DFT results

M-YTaO4 [C2/c], Nd on Y's site, in the growth that favours it most by r2SCAN with HSE06 band edges => defect formation enthalpy with the Fermi energy at midgap 0.18 eV
orthorhombic antimony trioxide [#56], S on the O site, site 8e, (x, y, z) = (0.15, 0.06, 0.86), μ limit with the lowest defect E_form by r2SCAN with HSE06 band edges (remark: further charges may be stable) => defect formation enthalpy with the Fermi energy at midgap 0.66 eV